Q: What does r²SCAN give for Al3GaP3Sb [Pmm2]?
A: The unit cell volume (8 atoms) is 179.8 Å³.

Task: estimate the PET-OMAD-S (machine-learned potential) result for PdAuTi6 [Pm-3].
Answer: unit cell volume 126.2 Å³ and number of formula units Z 1